Computed values

Within GW (G0W0@r2SCAN), scheelite-type BaWO4 (I41/a, No. 88) is found to have a calculated E_gap of 7.36 eV.

Within HSE06, GaB2N2Sb (P3m1, No. 156) is found to have a calculated E_gap of 0.00 eV.